Simulation summary

We ran r²SCAN on Nb₃Te₄S₂ (C2/m) and found that its unit cell volume is 467.6 Å³, its number of formula units Z is 2 and its volume per atom is 25.98 Å³.